{"formula": "ScRh4CuIn2", "sg": "P4/mmm", "xc": "r2SCAN meta-GGA", "stiffness coefficient c11 [GPa]": 283, "stiffness coefficient c12 [GPa]": 99.5, "stiffness coefficient c13 [GPa]": 142, "stiffness coefficient c33 [GPa]": 242, "stiffness coefficient c44 [GPa]": 91.5, "stiffness coefficient c66 [GPa]": 48.2}
{"formula": "HoCdRhO4", "sg": "Imma", "xc": "r2SCAN meta-GGA", "stiffness coefficient c11 [GPa]": 223, "stiffness coefficient c12 [GPa]": 107, "stiffness coefficient c13 [GPa]": 123, "stiffness coefficient c22 [GPa]": 252, "stiffness coefficient c23 [GPa]": 125, "stiffness coefficient c33 [GPa]": 130}
{"formula": "Cu2FeIrO4", "sg": "P-3m1", "xc": "r2SCAN+U", "stiffness coefficient c11 [GPa]": 223, "stiffness coefficient c12 [GPa]": 104, "stiffness coefficient c13 [GPa]": 151, "stiffness coefficient c33 [GPa]": 403, "stiffness coefficient c44 [GPa]": 23.8, "stiffness coefficient c14 [GPa]": 4.0}
{"formula": "NdCoAl4", "sg": "Pmma", "xc": "r2SCAN meta-GGA", "stiffness coefficient c44 [GPa]": 89.9, "stiffness coefficient c55 [GPa]": 57.9, "stiffness coefficient c66 [GPa]": 94.8}
{"formula": "C2H4CdIN5", "sg": "P2_1/c", "xc": "r2SCAN+rVV10", "stiffness coefficient c46 [GPa]": -4.2}
{"formula": "MgTi2O5 (magnesium dititanate)", "sg": "Cmc2_1", "xc": "r2SCAN meta-GGA", "stiffness coefficient c11 [GPa]": 322, "stiffness coefficient c12 [GPa]": 142, "stiffness coefficient c13 [GPa]": 134, "stiffness coefficient c22 [GPa]": 267, "stiffness coefficient c23 [GPa]": 84.1, "stiffness coefficient c33 [GPa]": 301}
{"formula": "Zr6C3O2N", "sg": "C2/m", "xc": "r2SCAN meta-GGA", "stiffness coefficient c11 [GPa]": 415, "stiffness coefficient c12 [GPa]": 126, "stiffness coefficient c13 [GPa]": 133, "stiffness coefficient c22 [GPa]": 415, "stiffness coefficient c23 [GPa]": 139, "stiffness coefficient c33 [GPa]": 375}
{"formula": "Sc3S2", "sg": "R-3c", "xc": "r2SCAN meta-GGA", "stiffness coefficient c11 [GPa]": 136, "stiffness coefficient c12 [GPa]": 74.3, "stiffness coefficient c13 [GPa]": 62.5, "stiffness coefficient c33 [GPa]": 153, "stiffness coefficient c44 [GPa]": 33.2, "stiffness coefficient c14 [GPa]": -18.4}
{"formula": "NbMnFeSn", "sg": "F-43m", "xc": "r2SCAN meta-GGA", "stiffness coefficient c11 [GPa]": 197, "stiffness coefficient c12 [GPa]": 104, "stiffness coefficient c44 [GPa]": 96.8}
{"formula": "AgCuF3", "sg": "C2/m", "xc": "r2SCAN meta-GGA", "stiffness coefficient c11 [GPa]": 63.6, "stiffness coefficient c12 [GPa]": 53.9, "stiffness coefficient c13 [GPa]": 49.9, "stiffness coefficient c22 [GPa]": 212, "stiffness coefficient c23 [GPa]": 90.8, "stiffness coefficient c33 [GPa]": 114}
{"formula": "Cu2Si", "sg": "Cmmm", "xc": "r2SCAN meta-GGA", "stiffness coefficient c11 [GPa]": 234, "stiffness coefficient c12 [GPa]": 117, "stiffness coefficient c13 [GPa]": 119, "stiffness coefficient c22 [GPa]": 237, "stiffness coefficient c23 [GPa]": 109, "stiffness coefficient c33 [GPa]": 233}
{"formula": "ZnAl", "sg": "P4/nmm", "xc": "r2SCAN meta-GGA", "stiffness coefficient c11 [GPa]": 150, "stiffness coefficient c12 [GPa]": 76.5, "stiffness coefficient c13 [GPa]": 47.6, "stiffness coefficient c33 [GPa]": 175, "stiffness coefficient c44 [GPa]": 39.3, "stiffness coefficient c66 [GPa]": 38.3}